* Hf6CrSnPb (space group P-6, #174): PBEsol conventional cell volume 185.9 Å³, number of atoms in the cell 9
* CsPbIClBr (space group Pmmm, #47): PBE volume of the conventional unit cell 222.3 Å³, number of atoms in the cell 5, volume per atom 44.46 Å³
* Eu4MgZn3Ge4 (space group Imm2): PBEsol conventional cell volume 519.3 Å³, number of formula units Z 2, volume per atom 21.64 Å³
* GdTiNbO6 (space group Pna21, #33): r2SCAN cell volume V 429.1 Å³, number of atoms in the cell 36, volume per atom 11.92 Å³
* PbSi4C4Sn (space group P3m1, #156): PET-MAD-S 1.6 (machine-learned potential) volume of the unit cell (10 atoms) 148.3 Å³
* CoCrF6 (space group P21/c, #14): r²SCAN+U unit cell volume 193.6 Å³, number of atoms in the cell 16, volume per atom 12.10 Å³
* C13H9BrN2O2S (space group P21/c, #14): rVV10 volume of the unit cell (Z = 4) 1203 Å³, volume per atom 10.74 Å³
* Ag2HgSnTeSe3 (space group P1, #1): r²SCAN+rVV10 cell volume V (8 atoms) 226.2 Å³